At the r2SCAN+rVV10 level, TlYBr4 [C2/m] shows a layer thickness z_max − z_min from atomic coordinates of 3.22 Å, a bulk interlayer spacing of 5.97 Å and a shortest interlayer contact of 3.71 Å.
At the r2SCAN+rVV10 level, PaOSeI [R3m, No. 160] shows a layer thickness z_max − z_min from atomic coordinates of 4.25 Å, a strain ε of the layer when freed from the bulk of 0.0 %, a bulk interlayer spacing of 7.45 Å and a shortest interlayer contact of 3.90 Å.
According to r2SCAN+rVV10, SrCaRhZn [R3m, No. 160] has a layer thickness z_max − z_min from atomic coordinates of 3.72 Å, a strain ε of the layer when freed from the bulk of 0.8 %, a bulk interlayer spacing of 7.49 Å and a shortest interlayer contact of 4.40 Å.
According to r2SCAN+rVV10, Hf2AsSe6 [C2/m, No. 12] has a layer thickness z_max − z_min from atomic coordinates of 3.22 Å, a bulk interlayer spacing of 6.27 Å and a shortest interlayer contact of 3.69 Å.
At the r2SCAN+rVV10 level, VPS4 [P-1, No. 2] shows a layer thickness z_max − z_min from atomic coordinates of 4.70 Å, a bulk interlayer spacing of 6.50 Å and a shortest interlayer contact of 3.51 Å.
At the r2SCAN+rVV10 level, ZnSeO3·H2O [P21/c, No. 14] shows a layer thickness z_max − z_min from atomic coordinates of 3.89 Å, a bulk interlayer spacing of 6.41 Å and a shortest interlayer contact of 3.04 Å.
According to r2SCAN+rVV10, CH3N5OZn [Pbcm, No. 57] has a layer thickness z_max − z_min from atomic coordinates of 7.11 Å, a bulk interlayer spacing of 6.25 Å and a shortest interlayer contact of 2.13 Å.